We ran r²SCAN on RuRh₂Al₃ [P4/mmm, tetragonal] (remark: without LO-TO splitting) and found that its top optical phonon is 395 cm-1.